GeSi₂S₆ (space group C222) / PBE / unit cell volume 505.3 Å³ / number of formula units Z 2
CsCl-type ThP / r2SCAN+D4 / unit cell volume (Z = 1) 44.56 Å³ / volume per atom 22.28 Å³